We ran r²SCAN on Rh₂CsO₄ (#59) and found that its average volume per atom is 16.1 Å³ per atom.